Computed values

* BiSb2Te3 (space group P-3m1): r2SCAN+D4 shear elastic modulus 19 GPa, elastic modulus (E) 48 GPa
* LaSn2 (space group Cmcm): r2SCAN meta-GGA shear elastic modulus 25.9 GPa, elastic modulus (E) 66.3 GPa, Poisson ratio 0.28, calculated density 6.88 g/cm^3, bulk modulus under hydrostatic loading 44.9 GPa, A^U 3.0
* pyrite-type MgSe2: r2SCAN meta-GGA shear elastic modulus 33.6 GPa, elastic modulus (E) 83.7 GPa, Poisson ratio 0.25, calculated density 4.46 g/cm^3, bulk modulus under hydrostatic loading 54.9 GPa, A^U 0.00
* ordered Sr0.75Ca0.25HfO3 (space group Pm): r2SCAN meta-GGA shear elastic modulus 96.8 GPa, elastic modulus (E) 243 GPa, Poisson ratio 0.26, calculated density 7.48 g/cm^3, bulk modulus under hydrostatic loading 167 GPa, A^U 0.04
* SrLuCuS3 (space group Cmcm): r2SCAN meta-GGA shear elastic modulus 24 GPa, elastic modulus (E) 63 GPa
* CaZrO3 (space group R3c): r2SCAN meta-GGA shear elastic modulus 78.0 GPa, elastic modulus (E) 200 GPa, Poisson ratio 0.29, calculated density 4.49 g/cm^3, bulk modulus under hydrostatic loading 152 GPa, A^U 0.12; vs measured: CaZrO3 (Pnma): Young's modulus 180 GPa (ceramic), bulk modulus 154 GPa; CaZrO3 (perovskite type, Pnma): density 4.621 g/cm³ (X-ray cell volume)
* WMo2O6 (space group P42/mnm): r2SCAN+U shear elastic modulus 78 GPa, elastic modulus (E) 210 GPa
* CaLaCoFeO6 (space group Pc): r2SCAN+U shear elastic modulus 85.7 GPa, elastic modulus (E) 222 GPa, Poisson ratio 0.29, calculated density 5.82 g/cm^3, bulk modulus under hydrostatic loading 177 GPa, A^U 0.06
* LaAu2Sn (space group Fm-3m): r2SCAN meta-GGA shear elastic modulus 15.8 GPa, elastic modulus (E) 44.7 GPa, Poisson ratio 0.41, calculated density 11.5 g/cm^3, bulk modulus under hydrostatic loading 85.5 GPa, A^U 0.08
* Ti2WCu (space group P4/mmm): r2SCAN meta-GGA shear elastic modulus 54.9 GPa, elastic modulus (E) 148 GPa, Poisson ratio 0.35, calculated density 9.39 g/cm^3, bulk modulus under hydrostatic loading 159 GPa, A^U 0.16
* AlVO4 (space group I-4): r2SCAN meta-GGA shear elastic modulus 12.4 GPa, elastic modulus (E) 24.7 GPa, Poisson ratio 0.00, calculated density 1.93 g/cm^3, bulk modulus under hydrostatic loading 6.1 GPa, A^U 3.3
* Tl2MoF5 (space group C2/c): r2SCAN+U shear elastic modulus 10 GPa, elastic modulus (E) 26 GPa
* Sc2Ni (space group Fd-3m): r2SCAN+rVV10 shear elastic modulus 32 GPa, elastic modulus (E) 86 GPa
* Co2Ge3Se3 (space group R-3): r2SCAN meta-GGA shear elastic modulus 80 GPa, elastic modulus (E) 191 GPa
* BaPtSn2 (space group Cmcm): r2SCAN meta-GGA shear elastic modulus 21.5 GPa, elastic modulus (E) 57.4 GPa, Poisson ratio 0.34, calculated density 8.58 g/cm^3, bulk modulus under hydrostatic loading 55.8 GPa, A^U 1.8
* Y3PtAl3Ge2 (space group P-62m): r2SCAN meta-GGA shear elastic modulus 57 GPa, elastic modulus (E) 144 GPa